Computed values

PBEsol+DMFT run on L12 GaFe3 (Pm-3m), substitutional scandium on the gallium site (Sc(Ga)), substitution level 1/8 finished: maximum long-time d-shell magnetic moment in the paramagnetic phase = 1.661 Bohr magnetons, largest instantaneous d-electron local moment = 2.263 Bohr magnetons
PBEsol+DMFT run on CrGeAl2 (I4/mmm), at 15 GPa finished: maximum long-time d-shell magnetic moment in the paramagnetic phase = 1.352 Bohr magnetons, largest instantaneous d-electron local moment = 2.254 Bohr magnetons
PBEsol+DMFT run on NiRh2MgN (P4/mmm), neutral nitrogen vacancy (V(N)), simulation box of 30 atoms finished: maximum long-time d-shell magnetic moment in the paramagnetic phase = 0.235 Bohr magnetons, largest instantaneous d-electron local moment = 1.205 Bohr magnetons
PBEsol+DMFT run on B20 manganese monogermanide finished: maximum long-time d-shell magnetic moment in the paramagnetic phase = 1.279 Bohr magnetons, largest instantaneous d-electron local moment = 2.293 Bohr magnetons, mass enhancement factor = 2.756
PBEsol+DMFT run on GaIr3V2 (P4/mmm) finished: maximum long-time d-shell magnetic moment in the paramagnetic phase = 0.315 Bohr magnetons, largest instantaneous d-electron local moment = 1.859 Bohr magnetons, mass enhancement factor = 1.253
PBEsol+DMFT run on CuAgK2F6 (I4/mmm), neutral fluorine vacancy (V(F)), simulation box of 30 atoms finished: maximum long-time d-shell magnetic moment in the paramagnetic phase = 0.897 Bohr magnetons, largest instantaneous d-electron local moment = 0.991 Bohr magnetons
PBEsol+DMFT run on NiTi2As (P2_1/m), (010) facet, t_film = 3.6 Å finished: maximum long-time d-shell magnetic moment in the paramagnetic phase = 0.363 Bohr magnetons, largest instantaneous d-electron local moment = 1.677 Bohr magnetons, mass enhancement factor = 1.311
PBEsol+DMFT run on Ag2Co5Ir (Amm2), -0.5% uniaxial deformation along [001] finished: maximum long-time d-shell magnetic moment in the paramagnetic phase = 1.582 Bohr magnetons, largest instantaneous d-electron local moment = 1.851 Bohr magnetons
PBEsol+DMFT run on O1-nickel dioxide, strained +3.6% in shear between [1-100] and [0001] finished: maximum long-time d-shell magnetic moment in the paramagnetic phase = 0.000 Bohr magnetons, largest instantaneous d-electron local moment = 1.191 Bohr magnetons
PBEsol+DMFT run on MoVN2 (P-6m2) finished: maximum long-time d-shell magnetic moment in the paramagnetic phase = 0.145 Bohr magnetons, largest instantaneous d-electron local moment = 1.701 Bohr magnetons
PBEsol+DMFT run on Ga6Ni5Mn (Immm) (remark: not the ground state) finished: maximum long-time d-shell magnetic moment in the paramagnetic phase = 1.724 Bohr magnetons, largest instantaneous d-electron local moment = 2.469 Bohr magnetons, mass enhancement factor = 2.420
PBEsol+DMFT run on Ga2Ni9As (P4/mmm) finished: maximum long-time d-shell magnetic moment in the paramagnetic phase = 0.161 Bohr magnetons, largest instantaneous d-electron local moment = 1.015 Bohr magnetons
PBEsol+DMFT run on Mn4P3 (C2/m) finished: maximum long-time d-shell magnetic moment in the paramagnetic phase = 2.377 Bohr magnetons, largest instantaneous d-electron local moment = 2.876 Bohr magnetons
PBEsol+DMFT run on Ga4V2Sc (I4/mmm), neutral antisite gallium on the vanadium sublattice (Ga(V)), simulation box of 28 atoms finished: maximum long-time d-shell magnetic moment in the paramagnetic phase = 0.470 Bohr magnetons, largest instantaneous d-electron local moment = 1.948 Bohr magnetons
PBEsol+DMFT run on AuCuBa2O4 (P4/mmm), biaxially strained by -3% in the (100) plane finished: maximum long-time d-shell magnetic moment in the paramagnetic phase = 0.027 Bohr magnetons, largest instantaneous d-electron local moment = 0.510 Bohr magnetons, mass enhancement factor = 1.002
PBEsol+DMFT run on Cd3CoFe2Rh3Sc3 (Imm2) finished: maximum long-time d-shell magnetic moment in the paramagnetic phase = 2.069 Bohr magnetons, largest instantaneous d-electron local moment = 2.391 Bohr magnetons
PBEsol+DMFT run on B2 CoFe (Pm-3m), -0.8% uniaxial strain along [001] finished: maximum long-time d-shell magnetic moment in the paramagnetic phase = 2.276 Bohr magnetons, largest instantaneous d-electron local moment = 2.595 Bohr magnetons
PBEsol+DMFT run on GaMn6Ge (P-6m2) finished: maximum long-time d-shell magnetic moment in the paramagnetic phase = 1.521 Bohr magnetons, largest instantaneous d-electron local moment = 2.423 Bohr magnetons
PBEsol+DMFT run on MnBaNa2P2O8 (P-3m1) finished: maximum long-time d-shell magnetic moment in the paramagnetic phase = 4.853 Bohr magnetons, largest instantaneous d-electron local moment = 4.868 Bohr magnetons
PBEsol+DMFT run on CoTiGeSi (Pmn2_1) finished: maximum long-time d-shell magnetic moment in the paramagnetic phase = 0.111 Bohr magnetons, largest instantaneous d-electron local moment = 1.639 Bohr magnetons, mass enhancement factor = 1.242
PBEsol+DMFT run on CaRuAsF (P4/nmm) finished: maximum long-time d-shell magnetic moment in the paramagnetic phase = 0.075 Bohr magnetons, largest instantaneous d-electron local moment = 1.446 Bohr magnetons, mass enhancement factor = 1.151
PBEsol+DMFT run on vanadium digermanide (VGe2) (Fddd) finished: maximum long-time d-shell magnetic moment in the paramagnetic phase = 0.349 Bohr magnetons, largest instantaneous d-electron local moment = 1.921 Bohr magnetons, mass enhancement factor = 1.325
PBEsol+DMFT run on NiHfP (P-6m2), (0001) plane strained biaxially by +2.4%, remaining dimensions unchanged finished: maximum long-time d-shell magnetic moment in the paramagnetic phase = 0.035 Bohr magnetons, largest instantaneous d-electron local moment = 0.992 Bohr magnetons, mass enhancement factor = 1.081
PBEsol+DMFT run on Ir2FeW (P4/mmm), lattice parameters set to NbFeIr2 values finished: maximum long-time d-shell magnetic moment in the paramagnetic phase = 0.441 Bohr magnetons, largest instantaneous d-electron local moment = 1.861 Bohr magnetons, mass enhancement factor = 1.362
PBEsol+DMFT run on MnAgNaH6 (F-43m) finished: maximum long-time d-shell magnetic moment in the paramagnetic phase = 3.165 Bohr magnetons, largest instantaneous d-electron local moment = 3.349 Bohr magnetons
PBEsol+DMFT run on AlV3 (P4/mmm) finished: maximum long-time d-shell magnetic moment in the paramagnetic phase = 0.314 Bohr magnetons, largest instantaneous d-electron local moment = 1.946 Bohr magnetons, mass enhancement factor = 1.377
PBEsol+DMFT run on MoWTe3Se (Cm) finished: maximum long-time d-shell magnetic moment in the paramagnetic phase = 0.000 Bohr magnetons, largest instantaneous d-electron local moment = 1.787 Bohr magnetons
PBEsol+DMFT run on VCo (Pm-3m) finished: maximum long-time d-shell magnetic moment in the paramagnetic phase = 0.828 Bohr magnetons, largest instantaneous d-electron local moment = 1.988 Bohr magnetons, mass enhancement factor = 2.251
PBEsol+DMFT run on Ni2TaAl (P4/mmm) finished: maximum long-time d-shell magnetic moment in the paramagnetic phase = 0.062 Bohr magnetons, largest instantaneous d-electron local moment = 1.002 Bohr magnetons, mass enhancement factor = 1.183
PBEsol+DMFT run on niobium diboride (NbB2) (I4_1/amd) finished: maximum long-time d-shell magnetic moment in the paramagnetic phase = 0.075 Bohr magnetons, largest instantaneous d-electron local moment = 1.676 Bohr magnetons, mass enhancement factor = 1.057
PBEsol+DMFT run on copper stannate (CuSnO3) (Pmma) finished: maximum long-time d-shell magnetic moment in the paramagnetic phase = 0.923 Bohr magnetons, largest instantaneous d-electron local moment = 0.970 Bohr magnetons
PBEsol+DMFT run on Fe6GaGe (P4/mmm) finished: maximum long-time d-shell magnetic moment in the paramagnetic phase = 1.812 Bohr magnetons, largest instantaneous d-electron local moment = 2.341 Bohr magnetons